First-principles data

According to r2SCAN+rVV10, Pm-3m Ni3Si(100) on C2/c Y2SiO5(20-1) has a shortest distance across the interface of 1.90 Å and an interface dipole potential step ΔV of 1.36 eV.